{"formula": "MgHgSn₂As₂P₂", "sg": "C2", "xc": "DFT (PBEsol)", "unit cell volume [Å³]": 420.1, "number of formula units Z": 2}
{"formula": "Mn₄Fe₂AlPb", "sg": "I4/mmm", "xc": "r2SCAN meta-GGA", "remark": "doubtful", "volume of the conventional unit cell (16 atoms) [Å³]": 241.4}
{"formula": "YPtSn", "sg": "F4̄3m", "xc": "MACE-MPA-0 (machine-learned potential)", "unit cell volume (Z = 4) [Å³]": 301.5, "volume per atom [Å³]": 25.12}
{"formula": "Ir₂Ga₂Ge", "sg": "Pbcn", "xc": "r2SCAN meta-GGA", "conventional cell volume (40 atoms) [Å³]": 619.6, "volume per atom [Å³]": 15.49}